[r²SCAN+rVV10] Ba2Cd3Al (R-3m): volume of the conventional unit cell (hexagonal axes, Z = 3) = 513.2 Å³